Simulation summary

[r2SCAN] SrNd3ON3 in #123: conventional cell volume = 137.4 Å³, number of atoms in the cell = 8
[r2SCAN+rVV10] Pu4PCl5 in #12: conventional cell volume = 518.8 Å³, number of formula units Z = 2